{"compound": "KTaO3", "space_group": "Pm-3m, no. 221", "method": "HSE06", "magnetic moment [μB per formula unit]": 0.00}
{"compound": "LiVF3", "space_group": "R3c, no. 161", "method": "r2SCAN+U", "magnetic moment [μB per formula unit]": 3.0}
{"compound": "La2Cu2Cd", "space_group": "P4/mbm, no. 127", "method": "r2SCAN", "total magnetic moment [μB per formula unit]": 0.00}
{"compound": "HfBCl", "space_group": "P-3m1, no. 164", "method": "r2SCAN", "magnetic moment [μB per formula unit]": 0.00}
{"compound": "CuNiO2", "space_group": "Pmmm, no. 47", "method": "PBEsol", "total spin moment [μB/formula unit]": 0.00}
{"compound": "KMg2InCl6", "space_group": "P4/mmm, no. 123", "method": "r2SCAN+rVV10", "magnetic moment [μB per formula unit]": 0.00}
{"compound": "Mn7Pd", "space_group": "Im-3m, no. 229", "method": "r2SCAN", "remark": "another spin order may be lower", "magnetic moment per formula unit [μB]": 27.99}
{"compound": "Na15Mg4Al7Sn4O30", "space_group": "C2, no. 5", "method": "r2SCAN", "total spin moment [μB per formula unit]": 0.00}